Simulation summary

* hexagonal Fe3Al2Ge (#194): r2SCAN mean Bader atomic volume of iron 14.1 Å³, mean Bader atomic volume of aluminum 9.8 Å³, mean Bader atomic volume of germanium 16.6 Å³
* monoclinic HfNF (#14): r2SCAN mean Bader atomic volume of hafnium 10.6 Å³, mean Bader atomic volume of nitrogen 13.5 Å³, mean Bader atomic volume of fluorine 13.1 Å³
* monoclinic ScZrCu3 (#12): r2SCAN mean Bader atomic volume of scandium 11.4 Å³, mean Bader atomic volume of zirconium 15.6 Å³, mean Bader atomic volume of copper 17.9 Å³
* tetragonal Fr4NpO5 (#79): r²SCAN+U mean Bader atomic volume of francium 38.6 Å³, mean Bader atomic volume of neptunium 16.9 Å³, mean Bader atomic volume of oxygen 17.2 Å³